HSE03 gives SrCaMg3Ga in R3m, No. 160 a computed band gap of 0.00 eV. r²SCAN predicts that Ca2Cu2SbAs in P-6m2 has a shear modulus of 41.9 GPa, a Young's modulus of 103 GPa, a Poisson ratio of 0.23, a density of 5.16 g/cm³, a hydrostatic bulk modulus of 59.1 GPa and a universal anisotropy index of 0.52. GGA-PBEsol predicts that a (001)-cut slab of Ni4Al (thickness ≈ 7 Å) (remark: doubtful: a missing or small moment may come from starting with too little spin, or none) has a density of states within about 0.2 eV of the Fermi level of 1.622 states/eV per atom. r²SCAN gives Nb2O3 in C2/c a mean screening shift of O 1s of 0.61 eV. r2SCAN+rVV10 predicts that RbLaTeSe in R3m, No. 160 has a mean Bader basin volume (Rb) of 29.8 Å³, a mean Bader basin volume (La) of 23.3 Å³, a mean Bader basin volume (Te) of 51.3 Å³ and a mean Bader basin volume (Se) of 43.2 Å³. r²SCAN predicts that Ag3AuCu2Sn2 in Amm2 has a density of states within about 0.2 eV of the Fermi level of 0.257 states/eV per atom. r²SCAN gives Zr9Ni2P4 in P4/mbm an energy of formation of -1.07 eV/atom. r2SCAN+rVV10 predicts that TeSe2 in C2/m (remark: has imaginary modes) has a most imaginary phonon frequency of -42 cm-1 and a highest phonon frequency of 261 cm-1.